We ran r²SCAN+rVV10 on Ba3AcSb3 (Cc, No. 9) and found that its occupied Sb 5s band center relative to the valence band maximum is -8.03 eV, its occupation n_5p per Sb atom is 4.6 and its occupied Sb 5p band center relative to the valence band maximum is -1.23 eV.
We ran HSE06 with spin–orbit coupling on Ba2ZnN2 (I4/mmm, No. 139) and found that its intrinsic S at T = 600 K (DOS scattering model) is -402 μV K⁻¹ and its intrinsic S at T = 900 K (DOS scattering model) is -480 μV K⁻¹.
We ran r²SCAN+U on BaDy2MnO5 (Pnma, No. 62) and found that its √⟨u_a²⟩ of Ba at 298 K is 0.088 Å, its root mean square displacement (RMSD) of Ba along the crystallographic b axis at 298 K is 0.086 Å, its u_rms of Ba along c at 298 K is 0.099 Å, its √⟨u_a²⟩ of Dy at 298 K is 0.060 Å, its root mean square displacement (RMSD) of Dy along the crystallographic b axis at 298 K is 0.063 Å and its u_rms of Dy along c at 298 K is 0.064 Å.
When Ba2InSbO (P21/m, No. 11) is calculated with r²SCAN+rVV10, the mean Bader charge on barium atoms is 1.36 e, the mean Bader charge on indium atoms is 0.09 e, the mean Bader charge on antimony atoms is -1.42 e and the mean Bader charge on oxygen atoms is -1.39 e.
We ran r2SCAN on the TaRu/ZnO (000-1) interface and found that its interface energy is -1.16 J/m2.
We ran r²SCAN+rVV10 on MgCl2·2H2O (C2/m) and found that its effective mass of electrons is 0.42 mₑ.
When BaPtSi (P213, No. 198) is calculated with r2SCAN, the Ba RMS displacement per axis at 0 K is 0.039 Å, the Pt RMS displacement per axis at 0 K is 0.032 Å and the Si RMS displacement per axis at 0 K is 0.050 Å.
When La4CuAg (P4/mmm, No. 123) is calculated with r2SCAN, the mean Bader charge on lanthanum atoms is 0.70 e, the mean Bader charge on copper atoms is -1.39 e and the mean Bader charge on silver atoms is -1.40 e.
When ordered K0.5Na0.5TlCl2 (P2/m, No. 10) is calculated with MACE-MPA-0 (machine-learned potential), the lowest zone-center optical phonon frequency (negative if imaginary) is 20.43 cm⁻¹.
When Pd2Zn2In (P4/mbm, No. 127) is calculated with r2SCAN, the bandwidth of hyperbolic dispersion is 0.00 eV and the average interband ε₂ between 800 and 2500 nm is 27.
We ran r2SCAN on ZrTiSb (P4/nmm, No. 129) and found that its Ti quadrupolar coupling constant C_Q (absolute value) is 8.50 MHz, its frequency of the uppermost Ti NQR line is 1.82 MHz, its main component V_zz of the EFG tensor at Sb is 0.39 ×10²¹ V/m², its η of the EFG at Sb is 0.61, its Sb quadrupolar coupling constant C_Q (absolute value) is 5.10 MHz and its frequency of the uppermost Sb NQR line is 1.44 MHz.
We ran r²SCAN+rVV10 on CaMgTe2 (R-3m, No. 166) and found that its distance to the convex hull is 34 meV atom⁻¹, its atomisation energy per atom is 3.70 eV per atom, its volumetric mass density is 4.59 g/cm3 and its ΔH_f (incl. SOC) is -1.435 eV per atom.
We ran r²SCAN+rVV10 on C16H18FNO2 (C2, No. 5) and found that its distance to the convex hull is 165 meV atom⁻¹, its atomisation energy per atom is 4.89 eV per atom and its volumetric mass density is 1.29 g/cm3.
We ran r²SCAN+U on Fr2V3O8 (P4bm, No. 100) and found that its net spin moment μ_S from a spin-orbit calculation is 1.00 μB per formula unit.
We ran r²SCAN+rVV10 with HSE06 band edges on Fm-3m PbS(111) on Pmn21 Cu3AsS4(010) and found that its valence band offset E_v(PbS) − E_v(Cu3AsS4) is 0.899 eV.
We ran PBEsol on In3Al3NP5 (P3m1, No. 156) (uniaxially strained by +1.5% along [1-100]) and found that its ΔE vs. the undeformed cell is 1.405 meV atom⁻¹ and its uniaxial stress (+ tensile, − compressive) is 1.508 GPa.
When Rb2Ni3Se4 (Fddd, No. 70) is calculated with r2SCAN, the slope of E_g versus pressure is -9.6 meV/GPa, the calculated band gap volume deformation potential is 0.19 eV, the calculated hydrostatic deformation potential of the lowest direct gap (dE/d ln V) is 0.18 eV and the bulk modulus of elasticity is 20.2 GPa.
When CoMnPa2O8 (I-4) is calculated with r²SCAN+U, the effective mass of electrons is 7.60 mₑ.
We ran r2SCAN on TaMnRhPt (Pmmm, No. 47) and found that its first-neighbor distance r(Mn–Pt) is 2.71 Å and its first-neighbor distance r(Ta–Rh) is 2.71 Å.
We ran r²SCAN+D3(BJ) on tin replacing tantalum in 2Ha-tantalum diselenide (1 of 8 replaced) and found that its lattice parameter along the a axis is 3.488 Å, its c-axis length is 12.98 Å, its mean dopant-site bond length (CN = 6) is 2.722 Å and its ΔV_atom/V_atom is 2.471 %.
When La6PS5 (C2/m, No. 12) is calculated with r²SCAN+rVV10, the elastic constant C46 is 29.6 GPa.
When AgRhTe4 (P2/m, No. 10) is calculated with r2SCAN, the E_f is -0.2 eV per atom.
When SrZrF6 (strontium hexafluorozirconate) (Fm-3m, No. 225) is calculated with r2SCAN, the distance to the convex hull is 58 meV atom⁻¹, the atomisation energy per atom is 5.70 eV per atom and the volumetric mass density is 2.79 g/cm3.
We ran r²SCAN+U on ZnNi4O5 (C2/m, No. 12) and found that its shear elastic modulus is 99.7 GPa, its Young's modulus is 258 GPa, its Poisson's coefficient ν is 0.29, its volumetric mass density is 6.81 g/cm3, its bulk modulus of elasticity is 209 GPa and its A_U is 0.05.